[MS1] InPt7 (space group #225): unit cell volume = 488.0 Å³, number of atoms in the cell = 32, volume per atom = 15.25 Å³
[r²SCAN] CGaZr2 (space group #160): unit cell volume (hexagonal axes, Z = 3) = 204.5 Å³, volume per atom = 17.04 Å³
[r2SCAN+rVV10] H7IrSr (space group #19): volume of the conventional unit cell (36 atoms) = 341.3 Å³, volume per atom = 9.480 Å³
[r²SCAN] Co4TiW (space group #216) (remark: doubtful): conventional cell volume = 294.6 Å³, number of atoms in the cell = 24
[BLYP] Ba6P5Sb (space group #157): volume of the unit cell (12 atoms) = 452.8 Å³
[r²SCAN] Co3Pd (space group P63/mmc): unit cell volume (8 atoms) = 95.20 Å³
[r²SCAN] CaO4S (space group #64): unit cell volume = 599.0 Å³, number of formula units Z = 8
[PBEsol] AuLi3O (space group #221): unit-cell volume = 59.49 Å³, number of atoms in the cell = 5
[PBEsol] Rb2VSeCl5 (space group I4mm): cell volume (Z = 2) = 475.0 Å³
[r²SCAN] Ge2PtSr2 (space group #12): unit cell volume = 501.8 Å³, number of atoms in the cell = 20
[GFN1-xTB (tight binding)] As2In3P (space group #119): unit-cell volume = 330.3 Å³, number of atoms in the cell = 12
[vdW-DF] AlB5P6 (space group #38) (remark: doubtful: it relaxed to a cell whose proportions differ from the given one's by over 8%): volume of the conventional unit cell = 451.6 Å³, number of atoms in the cell = 24, volume per atom = 18.82 Å³